Computed values

With r²SCAN, we obtain for Ni3B in P21/m an unscreened plasma energy of the conduction electrons of 4.42 eV, a lowest principal unscreened plasma frequency of 3.95 eV, a lowest plasmon frequency of 15.73 eV, a localized surface plasmon resonance quality factor −ε_1/ε_2 at 633 nm of 0.58, a solar absorptance at zero transmittance of 36 % and a T_lum (film thickness 10 nm) of 32 %.